At the r2SCAN level, orthorhombic ordered CaIn<sub>1.5</sub>Ga<sub>0.5</sub> in Pmm2, orthorhombic shows a Bader partial charge averaged over Ca sites of 1.35 e, a Bader partial charge averaged over In sites of -0.66 e and a Bader partial charge averaged over Ga sites of -0.71 e.